Q: What does PET-OMat-S (machine-learned potential) give for SiC in Cm?
A: The conventional cell volume is 128.4 Å³ and the number of formula units Z is 6.

Q: What does DFT-r2SCAN give for tetragonal In5P4Sb in I-4?
A: The conventional cell volume is 548.1 Å³, the number of formula units Z is 2 and the volume per atom is 27.41 Å³.

Q: What does SevenNet-l3i5 (machine-learned potential) give for tetragonal AgCs2Cl in P4/mmm?
A: The conventional cell volume (Z = 1) is 166.0 Å³ and the volume per atom is 41.50 Å³.

Task: estimate the DFT-PBEsol result for tetragonal SnBa4P in P4/mmm.
Answer: conventional cell volume 245.3 Å³ and number of atoms in the cell 6

Task: estimate the r²SCAN+U result for monoclinic Ni3CuLi4O8 in C2/m.
Answer: conventional cell volume (Z = 2) 273.0 Å³

Task: estimate the r²SCAN+U result for monoclinic Cr4B6O15 in P21.
Answer: conventional cell volume 530.0 Å³, number of formula units Z 2 and volume per atom 10.60 Å³

Task: estimate the DFT-r2SCAN result for FeAl in R-3m (remark: not the ground state).
Answer: conventional cell volume (hexagonal axes) 78.31 Å³ and number of atoms in the cell 6

Q: What does DFT-r2SCAN give for cubic Ag2SO2 in P213?
A: The conventional cell volume (40 atoms) is 614.8 Å³.

Task: estimate the r²SCAN+rVV10 result for InZr2C MAX phase in P63/mmc.
Answer: conventional cell volume 145.9 Å³ and number of atoms in the cell 8

Q: What does r²SCAN+D4 give for rhombohedral AgMg in R-3m?
A: The conventional cell volume (hexagonal axes, 6 atoms) is 109.6 Å³.

Q: What does DFT-PBEsol give for tetragonal Ge2SSe in P4/mmm?
A: The conventional cell volume (4 atoms) is 81.02 Å³.

Task: estimate the r²SCAN+rVV10 result for Li2Rh3Sn in P-3m1.
Answer: conventional cell volume 82.50 Å³, number of atoms in the cell 6 and volume per atom 13.75 Å³

Task: estimate the r²SCAN+rVV10 result for BiCdO2Cl in P21/m.
Answer: conventional cell volume (10 atoms) 185.3 Å³

Task: estimate the OFR2 result for orthorhombic Ti2CN in Cmc21.
Answer: conventional cell volume 162.5 Å³, number of formula units Z 4 and volume per atom 10.16 Å³

Q: What does r²SCAN+rVV10 give for CaBe2Ge2-type Ir2YSi2?
A: The conventional cell volume (Z = 2) is 164.7 Å³.

Task: estimate the DFT-PBEsol result for tetragonal AgWHf in P4/nmm.
Answer: conventional cell volume (Z = 2) 105.0 Å³